According to r2SCAN+rVV10, monoclinic Rb$_2$Pb$_2$Te$_2$S (C2/m, monoclinic) has an E_above_hull of 71 meV atom⁻¹, an energy of cohesion of 3.07 eV/atom, a volumetric mass density of 5.17 g cm⁻³ and a ΔE$_f$ with SOC of -0.747 eV/atom.

At the r2SCAN+rVV10 level, triclinic Pb(AsF$_6$)F (P-1, triclinic) shows an elastic constant C$_{44}$ of 22.7 GPa, an elastic constant C$_{55}$ of 17.9 GPa, an elastic constant C$_{66}$ of 14.8 GPa, an elastic constant C$_{14}$ of 0.0 GPa, an elastic constant C$_{15}$ of 0.2 GPa and an elastic constant C$_{16}$ of -4.9 GPa.

According to HSE06, rhombohedral AuIrS$_2$ (R-3m, rhombohedral) ([0001] axis strained by +2%, remaining dimensions unchanged) has a calculated lowest direct band-gap energy E$_{dir}$ of 2.491 eV, a strain energy E$_s$ of 7.546 meV atom⁻¹ and a uniaxial stress (+ tensile, − compressive) of 6.210 GPa.

At the r2SCAN+rVV10 level, trigonal ordered CsNpSe$_{0.5}$S$_{1.5}$ (P3m1, trigonal) shows a V/N of 31.2 Å³/atom.

At the r2SCAN level, monoclinic CaLaPd (P2$_1$/c, monoclinic) shows a spectral extent of optical hyperbolicity of 0.00 eV and an interband ε$_2$ averaged over 800–2500 nm of 31.

At the r2SCAN level, cubic ZrRuPdIn (F-43m, cubic) shows an average Zr Bader charge of 1.65 e, an average Ru Bader charge of -1.09 e, an average Pd Bader charge of -0.91 e and an average In Bader charge of 0.35 e.

According to HSE06, a silver dopant on a silicon site (Ag$_{Si}$) in Hf$_2$Si$_2$N$_2$O$_5$ glass (site-averaged) (remark: this method missed its lab check in oxides; a learned potential made the glass; only 1 of 6 sites gave a value) has an E$_t$ − E$_V$, vertical transition -1 → -2 of 2.68 eV and an E$_C$ − E$_t$, vertical transition -1 → -2 of 1.49 eV.

At the r2SCAN level, Hf4TiVN4 (Cm) shows a lattice parameter along the a axis of 9.992 Å, a unit cell dimension b of 4.598 Å, a unit-cell parameter c of 6.116 Å, a volumetric mass density of 11.32 g cm⁻³, an average nearest-neighbor distance ⟨d$_{NN}$⟩ of 2.092 Å and an angle between the a and c axes of the conventional cell of 114.9 °.

According to HSE06, rhombohedral Gd$_3$InO$_6$ (R-3, rhombohedral) has a calculated band gap of 4.97 eV.

At the r2SCAN+rVV10 level, trigonal RbCaLaCl$_6$ (P-31c, trigonal) shows a calculated band gap of 5.31 eV.

At the r2SCAN with HSE06 band edges level, a zirconium-on-silicon antisite (Zr$_{Si}$) in reidite (ZrSiO$_4$) (I4$_1$/a, tetragonal) shows a transition level ε(+/0) measured from the VBM of 0.71 eV and a transition level ε(+/0) measured down from the CBM of 5.27 eV.

According to r2SCAN, from the Fermi surface, tetragonal Cu$_2$In$_3$Ge (P-4m2, tetragonal) has a ⟨ω$_p$⟩ of 6.84 eV.

According to r2SCAN, orthorhombic Sr$_3$Ca$_2$Au (Immm, orthorhombic) has a V$_{zz}$(Ca) of 0.74 ×10²¹ V/m², a η of the EFG at Ca of 0.45, an absolute value of eQV_zz/h at the calcium nucleus of 0.729 MHz and a highest pure quadrupole resonance frequency of calcium of 0.153 MHz.

According to r2SCAN, tetragonal La$_2$NiPd$_3$Sb$_4$ (P-4m2, tetragonal) has a ΔH$_f$ of -0.88 eV/atom.

According to r2SCAN+rVV10, monoclinic InAlS$_3$ (P2$_1$/m, monoclinic) has a V/N of 21.9 Å³/atom.

At the N12-SX level, tetragonal Cs$_2$HgF$_4$ (001) (I4/mmm, tetragonal) (14.2-Å-thick slab) shows a calculated band gap of 3.68 eV.

At the r2SCAN level, orthorhombic ordered Hf$_{0.5}$Zr$_{1.5}$Co (Fmm2, orthorhombic) (remark: metallic, and in good metals electrons carry most of the heat) shows a ratio of bulk to shear moduli (K/G) of 3.48, a longitudinal wave velocity of 4.30 km s⁻¹, a shear-wave speed c$_s$ of 1.96 km s⁻¹, an average acoustic velocity of 2.21 km s⁻¹, a Debye temperature θ$_D$ of 249 K and a theoretical minimum κ$_L$ of 0.65 W/mK.

According to r2SCAN+rVV10 with HSE06 band edges, an interstitial hydrogen atom (H$_{i}$) in rhombohedral ZnAlSbTe (R3m, rhombohedral) (at the chemical potential limit most favorable to the defect) has a ΔH$_f$ (E$_F$ = E$_{VBM}$ + E$_g$/2) of 1.72 eV.

At the r2SCAN+rVV10 level, a neutral vacancy on the scandium sublattice (V$_{Sc}$) (site 1 of 2) in monoclinic Y$_2$Sc$_4$InN$_7$ (C2/m, monoclinic) (42-atom simulation cell, with respect to the elemental phases) shows an E$_{form}$ of 10.26 eV.

At the r2SCAN+rVV10 level, Sn5PTe4 (Imm2) shows a V$_{zz}$(P) of 1.08 ×10²¹ V/m² and a η of the EFG at P of 0.89.

According to r2SCAN, monoclinic Mg$_2$Ag$_3$Ga$_8$ (C2/m, monoclinic) has a V$_{zz}$(Mg) of 1.63 ×10²¹ V/m², a η of the EFG at Mg of 0.45, an absolute value of eQV_zz/h at the magnesium nucleus of 7.84 MHz and a highest pure quadrupole resonance frequency of magnesium of 2.27 MHz.

At the r2SCAN level, orthorhombic LaNiPdAl$_5$ (Imm2, orthorhombic) shows a color coordinate L* of 80, a color coordinate a* of -2, a CIE 1976 b* coordinate of 1 and a C*$_{ab}$ of 3.

At the r2SCAN level, LaNi4Cu8 (I4/mmm) shows an unscreened Drude plasma energy of 3.59 eV, a smallest principal value of unscreened ħω_p of 3.50 eV, a lowest bulk plasmon energy of 9.15 eV, a Q$_{LSP}$ (−ε′/ε″) at 633 nm of 0.18, a solar-weighted absorptance of an optically thick sample of 37 % and a light transmittance τ$_v$ of a 10 nm layer of 24 %.

According to r2SCAN, an indium dopant on a silicon site (In$_{Si}$) in tetragonal ScPd$_5$Si (P4/mmm, tetragonal) (1 in every 4 substituted) has a substitution energy E$_{sub}$ of 1.90 eV.